Calculated properties

Compound  Space group  Method  ε_1 at 633 nm  Imaginary part of the dielectric function at 633 nm
La2PtAu3Ge4  P-4m2  r2SCAN  -1.6  20
CaMg6Ag6  Immm  r2SCAN  -19  6.0
Ti2Ni2Rh2GaAl  P-4m2  r2SCAN  11  22
La2RhZn16  R3m  r2SCAN  -6.7  25
Ag6AuZn  Amm2  r2SCAN  -21  5.7
SrAl12  I4/mmm  r2SCAN  -42  32
Ba2Pd2Al  C2/c  r2SCAN  -4.8  14
Fe2HfSb  Fm-3m  r2SCAN  11  14
tetragonal BaGd2Mn2O7  P4_2/mnm  r2SCAN+U  1.3  2.2
BaAgIn5  P4/mmm  r2SCAN  -19  17
LaPtCuIn2  P4/nmm  r2SCAN  -6.0  14
full-Heusler Co2TiSi  -  r2SCAN  21  7.1
TaZn2Al  P4/mmm  r2SCAN  11  17
LaZn2Sn2  Cmcm  r2SCAN  -2.4  25
SrLaGa4  Immm  r2SCAN  0.36  13
Nd2ScSi2  P4/mbm  r2SCAN  4.2  16
CaRhGa  P4/nmm  r2SCAN  -1.8  16
YMn2P2  I4/mmm  r2SCAN  2.6  17
Fe2IrGe  F-43m  r2SCAN  -6.1  30
Sc3AuN  Pm-3m  r2SCAN  11  13
Hf3Cu4Si6  I4/mmm  r2SCAN  -0.04  25
YScIr  P-62m  r2SCAN  2.7  18
Ba2BiRhO6  Fm-3m  r2SCAN  12  8.6
NbCoIrAl  F-43m  r2SCAN  20  27